Simulation summary

Ia-3 scandium oxide (100) on top of I-43d Sc4C3(100) / r²SCAN+rVV10 with HSE06 band edges / hole barrier from Sc2O3 into Sc4C3 -4.47 eV / electron barrier from Sc4C3 into Sc2O3 0.25 eV
C14H26N4O10 (space group No. 2) / r²SCAN+rVV10 / E_form -0.56 eV/atom
C40 TaSi2 (space group No. 180) / PBEsol + SOC / intraband plasma frequency Ωp 3.5 eV / RMS Fermi speed 0.43 ×10⁶ m/s / electronic density of states N(EF) for both spin directions 0.36 per eV per atom / dimensionless electron–phonon coupling (EPC) strength λ 0.40 / transport EPC parameter 0.38 / phonon energy ħω where cumulative λtr(ω) reaches λtr/2 20 meV; vs experiment: plasma energy = 3.45 eV (optical)
In4GaP2Sb3 (space group No. 160) / r2SCAN meta-GGA / E_form -0.25 eV/atom
Pt15AgZn4 (space group P4/mmm) / r2SCAN meta-GGA / average volume per atom 14.9 A^3/atom
Sc2Rh5GeB2 (space group No. 127), hole-type charge carriers / HSE06 + SOC / thermopower at 900 K for a doping level of 1e+18 cm⁻³ -28 uV/K / thermopower at 900 K for a doping level of 1e+19 cm⁻³ -28 uV/K / thermopower at 900 K for a doping level of 1e+20 cm⁻³ -28 uV/K / thermopower at 900 K for a doping level of 1e+21 cm⁻³ -26 uV/K
anti-K2NiF4-type Ca4Sb2O / r²SCAN+rVV10 shifted to the HSE06 gap / static index of refraction (electronic only) 2.76 / high-frequency dielectric constant 7.63 / n(589 nm) 3.24 / birefringence Δn at long wavelengths 0.089 / 589 nm birefringence 0.177 / optical absorption edge at 1 μm⁻¹ (direct transitions only) 1.84 eV
Mg2Zn2Cd2S4TeSe (space group No. 8), superlattice with 1/1 periodicity / MACE-MPA-0 (machine-learned potential) / Debye temperature derived from elastic moduli 235.4 K
NaHgIF2 (space group No. 11) / r²SCAN+rVV10 / E_form -1.75 eV/atom
wollastonite (CaSiO3) (space group P-1), Sb on Si's site / the study of a defect in HSE06 (with r²SCAN's lattice and size correction) / donor ionisation energy EC − ED calculated with HSE06 3.59 eV / defect acceptor charge transition level (CTL) relative to EV from the HSE06 hybrid functional 3.31 eV / ionisation energy of the defect's deepest level with respect to the nearer band edge (HSE06) 3.31 eV
BaPd6In6 intermetallic (space group No. 71) / r2SCAN meta-GGA / interband part of Im ε(ω) at a photon energy of 3 eV 9.3 / interband part of Im ε(ω) at a photon energy of 5 eV 5.7
Ba2MnTeO6 (space group No. 225) / r2SCAN meta-GGA / average manganese spin moment with its induced spin polarisation included 4.94 Bohr magnetons
RhAs2O6 (space group No. 136) / r2SCAN meta-GGA / K0 219 GPa
Cu2Ga2STe3 (space group No. 5), (001) biaxial strain, ε = +2% / PET-MAD-S 1.6 (machine-learned potential) / lowest zone-center optical phonon frequency (negative if imaginary) 63.70 1/cm
hexagonal K3Bi (space group P63/mmc), (0001) surface, 5.4 Å film / MS1 / CBM depth below vacuum 1.79 eV
Ca2Sn3 (space group P4/mbm) / r2SCAN meta-GGA / bare Drude plasma energy 4.18 eV / minimum unscreened plasma energy over polarizations 3.36 eV / energy of the lowest plasmon mode 12.33 eV / plasmonic quality factor −ε1/ε2 at 633 nm 0.40 / absorptance averaged over the solar spectrum in the opaque limit 42 % / T_vis of a 10 nm film 29 %
rutile SnO2, Y at the Sn position (Y_Sn), at the chemical potential limit most favorable to the defect / r²SCAN with HSE06 band edges (remark: further charges may be stable) / formation energy ΔEf with the Fermi level at the center of the bandgap 2.23 eV
Pt2SeS (space group P-4m2), (101) surface / r²SCAN+rVV10 / E_surf 1.02 J/m^2
C13H10N4S5 (space group C2), at 0.5 GPa / r²SCAN+D3(BJ) / cell parameter along the b axis 5.585 Å / unit cell dimension c 6.629 Å / ρ 1.688 g/cm^3 / ⟨dNN⟩ 1.233 Å / distance from nitrogen to the closest atom in its first coordination shell 1.019 Å / maximum first-shell N–neighbour separation r_max 1.447 Å
YAG (Y3Al5O12) (space group No. 230), Mo at the Y position (Mo_Y), at the chemical potential limit most favorable to the defect / r²SCAN with HSE06 band edges / formation energy ΔEf with the Fermi level at the center of the bandgap 1.16 eV
Lu7Y8CoO16(O2)8(011) surface (space group No. 8) / r2SCAN meta-GGA / E_surf 1.06 J/m^2
MoCrRuPt intermetallic (space group No. 47) / r2SCAN meta-GGA / molybdenum electric field gradient (Vzz) 2.26 ×10²¹ V/m² / Mo NQCC (absolute value) 1.20 MHz / chromium electric field gradient (Vzz) -0.80 ×10²¹ V/m² / asymmetry parameter η of the Cr EFG tensor 0.52
BaPdZnGa intermetallic (space group No. 8) / r2SCAN meta-GGA / a-axis length 7.656 Å / cell parameter along the b axis 4.419 Å / unit cell dimension c 6.356 Å / ρ 6.390 g/cm^3 / ⟨dNN⟩ 2.755 Å / mean bond length at the Ga site for 6-fold coordination 2.601 Å
Zn2NiTeO6 (space group No. 15) / r²SCAN+U (remark: has imaginary modes) / most imaginary phonon frequency -27 1/cm / highest lattice vibrational frequency 752 1/cm / zone-center wavenumber νLO of the highest longitudinal mode 751 1/cm
Ta3Cr in contact with a-ZrO2 / r2SCAN meta-GGA (remark: a learned potential made the glass; this method failed a lab check: effective work function on HfO₂) / gate electrode EWF 3.89 eV
ordered AlSe0.25S0.75 (space group No. 8) / r²SCAN+D3(BJ) / hole effective mass (harmonic mean over directions) 0.573 m0
I-42d zinc tin phosphide (110) on top of I-42d zinc germanium arsenide (110) / r²SCAN+rVV10 with HSE06 band edges (remark: not checked against measurements) / hole barrier from ZnSnP2 into ZnGeAs2 -0.45 eV / electron barrier from ZnGeAs2 into ZnSnP2 0.24 eV
Mg6Bi2AsN (space group No. 225) / r2SCAN meta-GGA / electron effective mass mn* (density of states) 0.051 m0 / effective density of states in the conduction band at 300 K 2.9e+17 cm^-3 / energy separation between the two lowest conduction bands 0.27 eV / hole effective mass 0.42 m0 / valence-band density-of-states effective mass 1.3 m0 / effective valence band density of states (300 K) 3.6e+19 cm^-3
CdGa4P4Se (space group No. 160), -1% axial strain in the [0001] direction / DD-r²SCANH / calculated bandgap energy 2.27 eV
lanthanum manganese antimonide La6MnSb15 (space group No. 44) / r²SCAN+rVV10 / DOS at EF 0.29 per eV per atom
HfTi2Cr2N5 (space group R3m), R3m order with 10% unlike pairs / r2SCAN meta-GGA (remark: not the ground state; doubtful) / relative energy vs. R-3m ordering 15.18 meV per atom
C8H12N2NiO4S (space group No. 26) / HSE06 hybrid DFT / calculated direct band gap 4.99 eV